Simulation summary

We ran HSE on Be on Al's site in wurtzite AlN (P63mc) (remark: shallow levels aren't counted) and found that its most positive stable charge state is 0 e and its lowest stable charge state is -1 e.
When fluorine incorporated on the oxygen sublattice (FO) in θ-Al$_2$O$_3$ (C2/m, monoclinic) is calculated with HSE (remark: shallow levels aren't counted), the most positive stable charge state is 1 e and the lowest stable charge state is -1 e.
When a hydrogen interstitial complexed with a hydrogen interstitial (H$_{\mathrm{i}}$–H$_{\mathrm{i}}$) in hafnon (HfO$_4$Si) is calculated with HSE (remark: shallow levels aren't counted), the most positive stable charge state is 2 e and the lowest stable charge state is -2 e.
We ran HSE on Ga on Sn's site next to Nb on Sn's site in rutile SnO2 (P42/mnm) (remark: shallow levels aren't counted) and found that its most positive stable charge state is 1 e and its lowest stable charge state is 0 e.
When interstitial O in bixbyite In2O3 (Ia-3) is calculated with HSE (remark: shallow levels aren't counted), the most positive stable charge state is 2 e and the lowest stable charge state is -2 e.